Calculated properties

When AgNO2 in Imm2 is calculated with r²SCAN+rVV10 (remark: elastically unstable), the elastic constant (C11) is 39.7 GPa, the elastic constant (C12) is 29.1 GPa, the elastic constant (C13) is 25.1 GPa, the elastic constant (C22) is 64.8 GPa, the elastic constant (C23) is 56.7 GPa and the elastic constant (C33) is 167 GPa.
We ran r²SCAN on HfNb3Ga2C2 in No. 156 and found that its interband ε2 (3 eV) is 18 and its interband ε2 (5 eV) is 11.
We ran r²SCAN on Y4C2As in Cmcm and found that its electrons outside the atoms per formula unit is 0.11.
Experiment gives CoF2 (P42/mnm) a formation enthalpy of -692 kJ/mol (single crystal, 298 K). We ran LAK on rutile-type cobalt(II) fluoride and found that its formation energy is -2.52 eV/atom.
When GdScS2I2 in Pmm2 is calculated with r²SCAN+rVV10, the formation energy is -1.93 eV/atom.
When the (001) surface of Ti5C4N in Immm (ending in half a plane of TiN over TiC) is calculated with r²SCAN, the outer atoms move out from slab middle (Ti) is -0.22 Å and the outer atoms move out from slab middle (N) is -0.14 Å.
We ran r²SCAN on FePd2Cu in No. 123 and found that its bulk modulus is 173 GPa.
In experiments on LiClO4·3H2O (P63mc), the refractive index is 1.44 (hexagonal, at 532 nm, along c). We ran r²SCAN and r²SCAN+rVV10 on LiClO4·3H2O in No. 186 and found that its electronic permittivity is 2.27, its ionic permittivity is 3.41, its refractive index is 1.51, its birefringence is 0.048, its reflectance below the gap is 0.041 and its electronic polarisability is 9.23 Å³ per formula unit.